Calculated properties

| formula | symmetry | method | remark | result |
|---|---|---|---|---|
| Ca3CuAg | P21/m | DFT (r2SCAN) | - | energy above hull (E_hull) 13 meV/atom; cohesive energy 2.77 eV atom⁻¹; electronic DOS g(EF) 0.62 per eV per atom; bare electronic specific heat coefficient γ 7.30 mJ/(mol K²); mass per unit volume 3.47 g/cc |
| Lu2CAt2 | P-3m1 | r²SCAN+rVV10 | - | constant-volume heat capacity at 50 K 59.5 J/(mol K); constant-volume heat capacity at 100 K 89.5 J/(mol K); constant-volume heat capacity at 200 K 110.0 J/(mol K); constant-volume heat capacity at 298 K 117.0 J/(mol K); constant-volume heat capacity at 600 K 122.5 J/(mol K); constant-volume heat capacity at 1000 K 124.0 J/(mol K) |
| LaZrS3 | Cmcm | DFT (r2SCAN) | - | energy above hull (E_hull) 28 meV/atom; cohesive energy 5.88 eV atom⁻¹; electronic DOS g(EF) 0.29 per eV per atom; bare electronic specific heat coefficient γ 3.45 mJ/(mol K²); mass per unit volume 4.87 g/cc |
| TaTiSi | I4/mmm | PBEsol+DMFT | - | electronic specific heat coefficient Cel/T 4.917 mJ/(mol K²) |
| RbBiTe2 | R-3m | r²SCAN+rVV10 | - | constant-volume heat capacity at 50 K 66.0 J/(mol K); constant-volume heat capacity at 100 K 88.8 J/(mol K); constant-volume heat capacity at 200 K 96.8 J/(mol K); constant-volume heat capacity at 298 K 98.4 J/(mol K); constant-volume heat capacity at 600 K 99.6 J/(mol K); constant-volume heat capacity at 1000 K 99.6 J/(mol K) |
| Mg2Ag6Al | P42/mnm | DFT (r2SCAN) | - | energy above hull (E_hull) 2 meV/atom; cohesive energy 2.82 eV atom⁻¹; electronic DOS g(EF) 0.22 per eV per atom; bare electronic specific heat coefficient γ 4.68 mJ/(mol K²); mass per unit volume 7.79 g/cc |
| Sc2Mg2Ag | I4/mmm | DFT (r2SCAN) | - | energy above hull (E_hull) 17 meV/atom; cohesive energy 2.99 eV atom⁻¹; electronic DOS g(EF) 0.68 per eV per atom; bare electronic specific heat coefficient γ 8.05 mJ/(mol K²); mass per unit volume 3.73 g/cc |
| InPSe2S2 | P1 | r²SCAN+rVV10 | - | lattice vibrational entropy at 50 K 31.2 J/(mol K); lattice vibrational entropy at 100 K 76.8 J/(mol K); lattice vibrational entropy at 200 K 148.2 J/(mol K); lattice vibrational entropy at 298 K 198.6 J/(mol K); lattice vibrational entropy at 600 K 296.4 J/(mol K); lattice vibrational entropy at 1000 K 371.4 J/(mol K) |
| Sr4N2Br | R-3m | r²SCAN+rVV10 | - | energy above hull (E_hull) 4 meV/atom; cohesive energy 3.89 eV atom⁻¹; electronic DOS g(EF) 0.13 per eV per atom; bare electronic specific heat coefficient γ 2.10 mJ/(mol K²); mass per unit volume 4.10 g/cc |
| TiCo6Si6 | P6/mmm | DFT (r2SCAN) | - | energy above hull (E_hull) 102 meV/atom; cohesive energy 5.14 eV atom⁻¹; electronic DOS g(EF) 0.31 per eV per atom; bare electronic specific heat coefficient γ 9.6 mJ/(mol K²); mass per unit volume 6.36 g/cc |
| Mg3Ni2Pd | P4/mmm | DFT (r2SCAN) | - | energy above hull (E_hull) 54 meV/atom; cohesive energy 3.38 eV atom⁻¹; electronic DOS g(EF) 0.31 per eV per atom; bare electronic specific heat coefficient γ 4.44 mJ/(mol K²); mass per unit volume 5.70 g/cc |
| TlDySe2 | R-3m | r²SCAN+rVV10 | - | lattice vibrational entropy at 50 K 38.4 J/(mol K); lattice vibrational entropy at 100 K 86.0 J/(mol K); lattice vibrational entropy at 200 K 147.6 J/(mol K); lattice vibrational entropy at 298 K 186.0 J/(mol K); lattice vibrational entropy at 600 K 255.2 J/(mol K); lattice vibrational entropy at 1000 K 305.6 J/(mol K) |
| MnTeS | P3m1 | r²SCAN+rVV10 | - | energy above hull (E_hull) 153 meV/atom; cohesive energy 3.60 eV atom⁻¹; electronic DOS g(EF) 0.36 per eV per atom; bare electronic specific heat coefficient γ 2.52 mJ/(mol K²); mass per unit volume 5.44 g/cc; DFT+SOC formation energy -0.584 eV atom⁻¹ |
| Mg6Zn5Sn | Immm | DFT (r2SCAN) | - | energy above hull (E_hull) 118 meV/atom; cohesive energy 1.79 eV atom⁻¹; electronic DOS g(EF) 0.32 per eV per atom; bare electronic specific heat coefficient γ 9.0 mJ/(mol K²); mass per unit volume 4.45 g/cc; DFT+SOC formation energy -0.050 eV atom⁻¹ |
| NaFePO4 | Pnma | r²SCAN+U | - | constant-volume heat capacity at 50 K 19.6 J/(mol K); constant-volume heat capacity at 100 K 56.7 J/(mol K); constant-volume heat capacity at 200 K 99.4 J/(mol K); constant-volume heat capacity at 298 K 123.2 J/(mol K); constant-volume heat capacity at 600 K 154.7 J/(mol K); constant-volume heat capacity at 1000 K 166.6 J/(mol K) |
| Mo–Ti–N glass (47 at.% Mo, 20 at.% Ti and 33 at.% N) | - | DFT (r2SCAN) | a learned potential made the glass | electronic DOS g(EF) 0.52 per eV per atom; Sommerfeld constant from the bare density of states 1.4 ×10⁻⁴ k_B/K per atom |